First-principles data

PBE0 gives Lu4ScGaAl2O12 in R3 a computed bandgap energy of 6.4 eV.